Calculated properties

* AuNTi3 in #221: PET-OMat-S (machine-learned potential) arithmetic mean of the Voigt and Reuss shear moduli 78.56 GPa, Young's modulus (Voigt–Reuss–Hill average) 205.4 GPa, elastic stiffness constant C11 303.1 GPa, elastic stiffness constant C12 114.9 GPa, elastic stiffness constant C44 69.60 GPa, Poisson's ratio ν_H in the Hill approximation 0.307
* MgPb2SSe2 in #44: SevenNet-l3i5 (machine-learned potential) arithmetic mean of the Voigt and Reuss shear moduli 17.09 GPa, Young's modulus (Voigt–Reuss–Hill average) 46.33 GPa, Poisson's ratio ν_H in the Hill approximation 0.355, aggregate compressional wave velocity V_P 3.372 km/s, speed of sound (shear waves, polycrystal) 1.598 km/s, Debye temperature from elastic constants 180.7 K